DFT results

Calculations on GaAu₃Cu₄ (Immm) with r²SCAN yield a Cu 3d projected DOS at the Fermi level (states/eV per Cu atom) of 0.088, an Au 5d projected DOS at the Fermi level (states/eV per Au atom) of 0.070, a Ga 4s projected DOS at the Fermi level (states/eV per Ga atom) of 0.11 and a Ga 4p projected DOS at the Fermi level (states/eV per Ga atom) of 0.36. With r²SCAN, we obtain for Hf4C3As (P63/mmc) a Hf 5d projected DOS at the Fermi level (states/eV per Hf atom) of 0.28, a C 2p projected DOS at the Fermi level (states/eV per C atom) of 0.065, an As 4s projected DOS at the Fermi level (states/eV per As atom) of 0.009 and an As 4p projected DOS at the Fermi level (states/eV per As atom) of 0.21. Calculations on Pt₃Zr₂Mg₂ (R3m) with r²SCAN yield a Zr 4d projected DOS at the Fermi level (states/eV per Zr atom) of 0.18 and a Pt 5d projected DOS at the Fermi level (states/eV per Pt atom) of 0.056. With r²SCAN, we obtain for Ca2NiPd3 (R-3m) a Ca 3d projected DOS at the Fermi level (states/eV per Ca atom) of 0.18, a Ni 3d projected DOS at the Fermi level (states/eV per Ni atom) of 1.24 and a Pd 4d projected DOS at the Fermi level (states/eV per Pd atom) of 0.36. Calculations on Mg5Pd2AuIn2 (P4/mbm) with r²SCAN yield a Pd 4d projected DOS at the Fermi level (states/eV per Pd atom) of 0.11, an Au 5d projected DOS at the Fermi level (states/eV per Au atom) of 0.044, an In 5s projected DOS at the Fermi level (states/eV per In atom) of 0.12 and an In 5p projected DOS at the Fermi level (states/eV per In atom) of 0.52. Calculations on ZnRhNi₂C (P4/mmm) with r²SCAN yield a Ni 3d projected DOS at the Fermi level (states/eV per Ni atom) of 0.92, a Rh 4d projected DOS at the Fermi level (states/eV per Rh atom) of 0.61, a Zn 3d projected DOS at the Fermi level (states/eV per Zn atom) of 0.002 and a C 2p projected DOS at the Fermi level (states/eV per C atom) of 0.59. Calculations on GdFe2Si2 (I4/mmm) with r²SCAN yield a Gd 5d projected DOS at the Fermi level (states/eV per Gd atom) of 0.32, a Gd 4f projected DOS at the Fermi level (states/eV per Gd atom) of 0.011, a Fe 3d projected DOS at the Fermi level (states/eV per Fe atom) of 0.31 and a Si 3p projected DOS at the Fermi level (states/eV per Si atom) of 0.13. Calculations on InAgPtZr (F4̄3m) with r²SCAN yield a Zr 4d projected DOS at the Fermi level (states/eV per Zr atom) of 0.71, a Pt 5d projected DOS at the Fermi level (states/eV per Pt atom) of 0.18, an Ag 4d projected DOS at the Fermi level (states/eV per Ag atom) of 0.075, an In 5s projected DOS at the Fermi level (states/eV per In atom) of 0.011 and an In 5p projected DOS at the Fermi level (states/eV per In atom) of 0.22. Calculations on NH4InI3 (Pmm2) with r2SCAN+rVV10 yield a N 2p projected DOS at the Fermi level (states/eV per N atom) of 0.00, a H 1s projected DOS at the Fermi level (states/eV per H atom) of 0.002, an In 5s projected DOS at the Fermi level (states/eV per In atom) of 0.40, an In 5p projected DOS at the Fermi level (states/eV per In atom) of 0.093 and an I 5p projected DOS at the Fermi level (states/eV per I atom) of 0.14. With r²SCAN, we obtain for ScHf3P4 (P2/c) a Sc 3d projected DOS at the Fermi level (states/eV per Sc atom) of 0.42, a Hf 5d projected DOS at the Fermi level (states/eV per Hf atom) of 0.57 and a P 3p projected DOS at the Fermi level (states/eV per P atom) of 0.10. With r²SCAN, we obtain for Ir₂Fe (Cmcm) a Fe 3d projected DOS at the Fermi level (states/eV per Fe atom) of 0.60 and an Ir 5d projected DOS at the Fermi level (states/eV per Ir atom) of 0.86. With r²SCAN, we obtain for low-temperature Al₁₁Mn₄ a Mn 3d projected DOS at the Fermi level (states/eV per Mn atom) of 0.69 and an Al 3p projected DOS at the Fermi level (states/eV per Al atom) of 0.11. With r²SCAN, we obtain for MoTi₈Si₂ (C2/m) a Ti 3d projected DOS at the Fermi level (states/eV per Ti atom) of 0.90, a Mo 4d projected DOS at the Fermi level (states/eV per Mo atom) of 0.75 and a Si 3p projected DOS at the Fermi level (states/eV per Si atom) of 0.15. Calculations on Al₃Pt₄ScCa₂ (P4̄m2) with r²SCAN yield a Ca 3d projected DOS at the Fermi level (states/eV per Ca atom) of 0.37, a Sc 3d projected DOS at the Fermi level (states/eV per Sc atom) of 0.70, a Pt 5d projected DOS at the Fermi level (states/eV per Pt atom) of 0.36 and an Al 3p projected DOS at the Fermi level (states/eV per Al atom) of 0.51. Calculations on AlTi (Pnma) with r²SCAN yield a Ti 3d projected DOS at the Fermi level (states/eV per Ti atom) of 0.75 and an Al 3p projected DOS at the Fermi level (states/eV per Al atom) of 0.12. With r²SCAN, we obtain for HfSc (R3̄m) a Sc 3d projected DOS at the Fermi level (states/eV per Sc atom) of 0.80 and a Hf 5d projected DOS at the Fermi level (states/eV per Hf atom) of 0.98.